Computed values

We ran r²SCAN on K₂Na₂SeTe [P4mm, tetragonal] and found that its unit cell volume (6 atoms) is 191.0 Å³.
When PdB [Pnma, orthorhombic] is calculated with r²SCAN, the unit cell volume is 85.72 Å³ and the number of atoms in the cell is 8.
We ran EAM (force field) on CoNiCu [I4mm, tetragonal] and found that its unit cell volume (Z = 2) is 67.61 Å³.
When HZO [Pc, monoclinic] is calculated with SevenNet-l3i5 (machine-learned potential), the volume of the unit cell is 138.6 Å³ and the number of atoms in the cell is 12.
We ran revTPSS on Ti₂VGe₂Si₄ [C222, orthorhombic] and found that its unit-cell volume is 246.8 Å³, its number of formula units Z is 2 and its volume per atom is 13.71 Å³.
When SnCdSSe [Pmmn, orthorhombic] is calculated with PBEsol, the unit cell volume (8 atoms) is 184.6 Å³ and the volume per atom is 23.07 Å³.
When CsPbAs [Pmn2₁, orthorhombic] is calculated with r²SCAN+rVV10, the unit-cell volume (Z = 2) is 224.3 Å³ and the volume per atom is 37.38 Å³.
We ran PET-OMat-S (machine-learned potential) on CaIrNiSi₂ [I4̄m2, tetragonal] and found that its unit cell volume is 161.2 Å³ and its number of formula units Z is 2.
When CoZn₂Al₂ [I4/mmm, tetragonal] is calculated with r²SCAN, the unit-cell volume (Z = 2) is 133.8 Å³.
When ZrNbSiGe [Pmm2, orthorhombic] is calculated with PBE, the unit-cell volume (Z = 2) is 140.7 Å³.
We ran AM05 on Si₄GeSn₃ [P2, monoclinic] and found that its conventional cell volume is 204.2 Å³ and its number of atoms in the cell is 8.
We ran vdW-DF-cx on L12 PtCu₃ and found that its volume of the unit cell (4 atoms) is 50.01 Å³ and its volume per atom is 12.50 Å³.
We ran PBEsol on Ti₃Hg [Pm3̄m, cubic] and found that its cell volume V (4 atoms) is 67.81 Å³ and its volume per atom is 16.95 Å³.
We ran EAM (force field) on Pt2Cu3Al2 [R3m] (remark: doubtful: it relaxed to a cell whose proportions differ from the given one's by over 8%) and found that its conventional cell volume (hexagonal axes) is 288.2 Å³, its number of formula units Z is 3 and its volume per atom is 13.72 Å³.
When Pt₃Tl₂SeS [R3m, rhombohedral] is calculated with MACE-MPA-0 (machine-learned potential) (remark: doubtful: it relaxed to a cell whose proportions differ from the given one's by over 8%), the conventional cell volume (hexagonal axes, Z = 3) is 494.6 Å³.
We ran r²SCAN+U on RbCeHg₂I₈ [P1̄, triclinic] and found that its unit cell volume (Z = 1) is 589.9 Å³ and its volume per atom is 49.16 Å³.